Computed values

Formula & Space group & Theory & Result \\
\hline
Cs$_{3}$Bi & Fm$\bar{3}$m, cubic & DFT-LDA & cell volume V 719.1 Å³; number of atoms in the cell 16 \\
Cu3Au-type VPt$_{3}$ & - & r2SCAN meta-GGA & unit-cell volume (Z = 1) 59.28 Å³ \\
MoP & P-6m2 & r2SCAN+D3(BJ)-ATM & unit-cell volume (2 atoms) 28.56 Å³ \\
Sn$_{2}$Ge$_{3}$Se$_{2}$Te$_{3}$ & Cm, monoclinic & DFT (PBEsol) & volume of the conventional unit cell 529.4 Å³; number of formula units Z 2 \\
Ba2AgPd3Zn4 & C222 & HSE06 hybrid DFT & unit cell volume (20 atoms) 443.8 Å³ \\
tetragonal Mn2FeInN & P4/mmm & DFT (PBEsol) & unit cell volume 55.83 Å³; number of atoms in the cell 5 \\
ZrTiAs & I4/mmm, tetragonal & r2SCAN meta-GGA & cell volume 212.3 Å³; number of formula units Z 4; volume per atom 17.69 Å³ \\
C$_{24}$H$_{40}$N$_{2}$Si$_{2}$ & P$\bar{1}$, triclinic & r2SCAN+rVV10 & cell volume 608.6 Å³; number of formula units Z 1 \\
Ti$_{4}$Si$_{3}$C & Pm$\bar{3}$m, cubic & HSE06 hybrid DFT & cell volume V 117.3 Å³; number of formula units Z 1 \\
NaYOs$_{3}$Si$_{3}$ & P4/nmm, tetragonal & r2SCAN meta-GGA & cell volume (Z = 2) 283.4 Å³; volume per atom 17.71 Å³ \\
Ba$_{2}$Re$_{6}$S$_{11}$ & R$\bar{3}$c, rhombohedral & r2SCAN meta-GGA & unit cell volume (hexagonal axes) 2378 Å³; number of atoms in the cell 114 \\
NaLi$_{2}$Ti$_{3}$H$_{3}$F$_{18}$ & P1, triclinic & r2SCAN0 & unit cell volume (Z = 1) 339.1 Å³ \\
LiPdP & F$\bar{4}$3m, cubic & HSE12s & cell volume V 175.5 Å³; number of atoms in the cell 12 \\
HfP$_{2}$S$_{6}$ & Fdd2, orthorhombic & r2SCAN meta-GGA & unit cell volume 1997 Å³; number of formula units Z 8; volume per atom 27.74 Å³ \\
Hf$_{4}$CN$_{3}$ & Pmmm, orthorhombic & MACE-MPA-0 (machine-learned potential) & volume of the unit cell (8 atoms) 94.27 Å³ \\
CoNiGeSi & Pmm2, orthorhombic & DFT (PBEsol) & cell volume V 47.25 Å³; number of formula units Z 1 \\
Ca4Bi2O & I4/mmm & DFT (PBEsol) & unit cell volume (14 atoms) 362.3 Å³ \\
NaScSe2 & R-3m & LAK & unit-cell volume (hexagonal axes, 12 atoms) 281.5 Å³; volume per atom 23.46 Å³ \\
Ca$_{2}$P$_{2}$O$_{7}$ & C2/m, monoclinic & HISS & unit cell volume (Z = 2) 285.7 Å³ \\
Hf2NP & R-3m & RPBE & unit cell volume (hexagonal axes) 179.7 Å³; number of formula units Z 3 \\
AgCuCdGeS$_{4}$ & I$\bar{4}$, tetragonal & HSE06+D3 & cell volume V (Z = 2) 330.7 Å³; volume per atom 20.67 Å³ \\
Rb$_{2}$ZnSe$_{2}$ & Ibam, orthorhombic & r2SCAN+rVV10 & unit cell volume 631.8 Å³; number of atoms in the cell 20 \\
Ag$_{2}$HgGeTe$_{4}$ & I$\bar{4}$2m, tetragonal & PET-OMAD-S+D3(BJ) (machine-learned potential) & unit-cell volume (Z = 2) 484.2 Å³ \\
hcp Ag & P63/mmc & DFT (PBEsol) & unit-cell volume (2 atoms) 33.43 Å³; volume per atom 16.72 Å³ \\